[HSE] barium protactinium bromide Ba2PaBr8 (C2/m): calculated least direct gap = 3.19 eV
[r²SCAN] C4N6Pb (Pnma): calculated least direct gap = 4.07 eV, calculated band gap with spin-orbit coupling = 3.51 eV
[HSE] F3O3V2 (C2): calculated least direct gap = 2.78 eV
[r2SCAN+rVV10] strontium arsenide Sr4As3 (Pbam): calculated least direct gap = 0.99 eV
[r²SCAN] strontium metatantalate (P-31m): calculated least direct gap = 4.95 eV, calculated band gap with spin-orbit coupling = 4.90 eV [expt.: SrTa2O6 (orthorhombic, Pnma): band gap = 4.4 eV; SrTa2O6 (phase not stated): band gap = 4.4 eV (powder)]
[HSE] LiScF4 (Pbcn): calculated least direct gap = 8.98 eV
[HSE] HgAl2Po4 (I-4): calculated least direct gap = 0.87 eV, calculated band gap with spin-orbit coupling = 0.00 eV
[HSE] francium silver iridium fluoride Fr2AgIrF6 (Fm-3m): calculated least direct gap = 3.52 eV, calculated band gap with spin-orbit coupling = 3.18 eV, calculated least direct gap with spin-orbit coupling = 3.18 eV
[HSE] F10Si3 (P-1): calculated least direct gap = 2.94 eV, density = 1.87 g/cm³, energy above competing phases = 57 meV/atom
[r²SCAN] silver copper fluoride AgCuF5 (P-1): calculated least direct gap = 0.69 eV
[HSE] RbAgOsCl6 (P1): calculated least direct gap = 1.45 eV
[r²SCAN] ordered In0.6Al0.4N (Pna2_1): calculated least direct gap = 1.61 eV [expt.: In0.6Al0.4N (alloy, P63mc): optical gap = 2.3 eV (film, 298 K, apparent gap, high residual carrier concentration, optical transmittance)]
[HSE] α-La2O9W2: calculated least direct gap = 4.63 eV, density = 7.44 g/cm³, energy above competing phases = -5 meV/atom
[HSE] RbY(SeO3)Cl2 (P-1): calculated least direct gap = 6.03 eV, calculated band gap with spin-orbit coupling = 5.93 eV
[HSE] lithium thallium titanium chloride LiTl2TiCl6 (C2/m): calculated least direct gap = 2.75 eV, calculated band gap with spin-orbit coupling = 2.67 eV
[HSE] cesium strontium chloride Cs2Sr3Cl8 (C2/m): calculated least direct gap = 6.64 eV, calculated band gap with spin-orbit coupling = 6.51 eV
[HSE] AtH4P (P4/nmm): calculated least direct gap = 4.12 eV, calculated band gap with spin-orbit coupling = 3.23 eV, calculated least direct gap with spin-orbit coupling = 3.25 eV
[HSE] La3Au3Bi4 intermetallic (I-43d): calculated least direct gap = 0.77 eV, calculated band gap with spin-orbit coupling = 0.46 eV
[HSE] LaO24P4S2SbTa2 (P1): calculated least direct gap = 4.48 eV, calculated band gap with spin-orbit coupling = 4.37 eV, density = 3.79 g/cm³, energy above competing phases = 42 meV/atom
[r²SCAN] SrCuO2I (Cmcm): calculated least direct gap = 0.12 eV, calculated band gap with spin-orbit coupling = 0.08 eV
[GW (G0W0 from r2SCAN)] AgAuF5 (P-1): calculated least direct gap = 2.07 eV, quasiparticle weight at valence top = 0.65, quasiparticle weight at conduction bottom = 0.63
[HSE] RbNa2Sn2Cl7 (Imm2): calculated least direct gap = 2.57 eV, calculated band gap with spin-orbit coupling = 2.38 eV, calculated least direct gap with spin-orbit coupling = 2.40 eV
[HSE] sodium strontium ruthenium oxide Na3Sr2RuO6 (C2/m): calculated least direct gap = 3.07 eV
[r2SCAN+rVV10] silver mercury gallium telluride AgHg2GaTe4 (I-42m): calculated least direct gap = 0.17 eV, calculated band gap with spin-orbit coupling = 0.00 eV